DFT results

With DFT (r2SCAN), we obtain for AgInF$_4$ (silver indium fluoride) [#14] an elastic constant (C44) of 38.1 GPa, an elastic constant (C55) of 12.5 GPa, an elastic constant (C66) of 28.2 GPa, an elastic constant (C15) of 9.9 GPa, an elastic constant (C25) of 7.9 GPa and an elastic constant (C35) of 16.6 GPa. With DFT (r2SCAN), we obtain for Ca2Ir4ZnSi3 [P-4m2] an elastic constant (C11) of 243 GPa, an elastic constant (C12) of 111 GPa, an elastic constant (C13) of 129 GPa, an elastic constant (C33) of 233 GPa, an elastic constant (C44) of 51.5 GPa and an elastic constant (C66) of 79.0 GPa. With DFT (r2SCAN), we obtain for Fe$_{13}$Si$_3$ (iron silicide) [#38] an elastic constant (C11) of 212 GPa, an elastic constant (C12) of 154 GPa, an elastic constant (C13) of 144 GPa, an elastic constant (C22) of 301 GPa, an elastic constant (C23) of 86.7 GPa and an elastic constant (C33) of 295 GPa. Calculations on Fe2P2O7 [P21/c] with r2SCAN+U yield an elastic constant (C46) of -11.9 GPa.